formula, symmetry, functional, remark, magnetic moment per formula unit [μB]
Mn₂SnSe₄, "P2/m, monoclinic", r²SCAN, -, 0.00
Tm₂NiPd₃In₂, "Pn3̄m, cubic", r²SCAN, 4f moments left out, 0.00
ZnNiSiO₄, "Cmcm, orthorhombic", r2SCAN+U, -, 0.00
BaCr₄O₈, "R3̄, rhombohedral", r²SCAN, another spin order may be lower, 10.00
V₂CoPd₉, "P4/mmm, tetragonal", GGA-PBEsol, other calculations of this phase find no net moment, 4.12
FeCu₂, "P2₁/m, monoclinic", r²SCAN, not the ground state, 0.00
Ac2SnTe, R-3m, r²SCAN, -, 0.00
CaVN₂, "R3̄m, rhombohedral", r²SCAN, -, 0.00
Ga₇Ge₉Te₈, "R3m, rhombohedral", LDA, -, 0.00
Sr₂FeO₂F₂, "I4/mmm, tetragonal", r2SCAN-L, another spin order may be lower, 3.60
CsCl-type NdCd, -, GGA-PBE, -, 3.98
CsRuO3, P21/c, r2SCAN0, not the ground state; doubtful, 1.0
Ba₂RhOF₆, "Cc, monoclinic", r²SCAN, -, 0.00
Mn₂Ni₄HgSi, "R3̄m, rhombohedral", MS2, another spin order may be lower, 8.76
YAl3N4, Cm, r²SCAN, -, 0.00
La₃MoC₃, "P6₃/m, hexagonal", r²SCAN, -, 0.00
BaAcAl₆H, "Pm, monoclinic", r²SCAN, -, 0.00
Ti₂V(PO₄)₃, "Cmcm, orthorhombic", r2SCAN+U, -, 0.00
LiAcMo₃O₈, "P3m1, trigonal", r2SCAN+U, -, 0.00
shandite Co₃Sn₂S₂, -, PBE+D3, -, 1.00
V6MnGa, P4/mmm, r²SCAN, -, 1.31
OsPdAl₂, "P4/mmm, tetragonal", r²SCAN, -, 0.00
Ca2Co3Au, R-3m, PBEsol+SOC, another spin order may be lower, 3.76
Pd₃Fe, "P4/mmm, tetragonal", GGA-PBE, not the ground state, 0.00